Computed values

Formula; Symmetry; Case; Functional; Calculated band gap [eV]
Hf4O; P-43m; no spin; r2SCAN; 0.00
AgSb3S6; P21/m; -; r2SCAN; 0.00